With DFT-r2SCAN, we obtain for KAc2NpO6(O2) (P2/m, No. 10) a unit cell volume of 202.7 Å³ and a number of atoms in the cell of 12.
With DFT-r2SCAN, we obtain for intermetallic Ta2Co4RhIr (P4/mmm, No. 123) a unit cell volume of 103.7 Å³ and a number of atoms in the cell of 8.